First-principles data

## ZrSiS in P4/nmm, #129, (1 0 0)-oriented surface, 10.5 Å thick layer
DFT-LDA results
mean nearest-neighbour distance: 2.521 Å
distance between the top and bottom atomic planes of the slab: 8.973 Å
closest atom–atom distance: 2.420 Å